## monoclinic calcium metavanadate [C2/m], Re_V center, with 25% rhenium
TPSS results
net spin moment of the cell: 2 μB
largest spin moment on one atom: 0.824 μB

## tetragonal cuprous aluminum tetrabromide [P-42c], Zn_Al center, substituted fraction x = 1/4
BEEF-vdW results
remark: doubtful
net spin moment of the cell: 0.999 μB

## rhombohedral LiLa2FeO6 [R-3], Re_Fe center, substituted fraction x = 1/4
r2SCAN+rVV10 results
remark: not the ground state
net spin moment of the cell: 7 μB
largest spin moment on one atom: 1.984 μB

## BaFeO3 [Pm-3m], Co substituting for Fe, 12.5% Co
DFT-HSE06 results
net spin moment of the cell: 27 μB
largest spin moment on one atom: 3.767 μB

## monoclinic PbCd3Se2Te2 [Cm], As_Te center (next to 4 Cd), substituted fraction x = 1/8
DFT-r2SCAN results
remark: doubtful
net spin moment of the cell: 0.333 μB
largest spin moment on one atom: 0.032 μB

## α-MoO3 [Pnma], Fe substituting for Mo, 25% Fe
DFT-r2SCAN results
net spin moment of the cell: 2 μB
largest spin moment on one atom: 1.432 μB

## rhombohedral magnesium hexafluorostannate [R-3], Sb_Sn center, substituted fraction x = 1/4
DFT-r2SCAN results
net spin moment of the cell: 1 μB

## cubic SiC2N4 [Pn-3m], Be_Si center, substituted fraction x = 1/8
TASK results
net spin moment of the cell: 2.001 μB
largest spin moment on one atom: 0.210 μB

## monoclinic Bi2SO6 [C2/c], H_O center (site 1 of 3), with 4.17% hydrogen
r2SCAN+D4 results
net spin moment of the cell: 1 μB
largest spin moment on one atom: 0.191 μB

## cubic Hf3N4 [I-43d], Mn substituting for Hf, 1 in 12
optB88-vdW results
remark: doubtful: the moment doesn't fit the electron count, so bands are partly filled on this k-mesh
net spin moment of the cell: 3.392 μB
largest spin moment on one atom: 3.225 μB

## elemental silicon-I, Co_Si center, substituted fraction x = 1/32
mBJ results
net spin moment of the cell: 1 μB
largest spin moment on one atom: 0.962 μB

## tetragonal yttrium vanadate [I41/amd], Zn_V center, substituted fraction x = 1/8
DFT-PBEsol results
net spin moment of the cell: 3 μB
largest spin moment on one atom: 0.518 μB

## trigonal Rb2KRhCl6 [P-3m1], Rh_i^0 center, 30-atom supercell
DFT-r2SCAN results
net spin moment of the cell: 1 μB
largest spin moment on one atom: 0.388 μB

## Cs2Y2S3Te [P3m1], neutral Y vacancy (next to 6 S), 32-atom cell
DFT-PBEsol results
remark: doubtful: the moment doesn't fit the electron count, so bands are partly filled on this k-mesh
net spin moment of the cell: 2.555 μB
largest spin moment on one atom: 0.294 μB

## monoclinic Al6PAs5 [C2], V_As^0 center (site 3 of 3), 48-atom supercell
optPBE-vdW results
net spin moment of the cell: 0.984 μB
largest spin moment on one atom: 0.047 μB

## rhombohedral graphite (carbon) [R-3m], Li_C center, substituted fraction x = 1/50
DFT (LDA) results
remark: doubtful: the moment doesn't fit the electron count, so bands are partly filled on this k-mesh
net spin moment of the cell: 1.474 μB
largest spin moment on one atom: 0.244 μB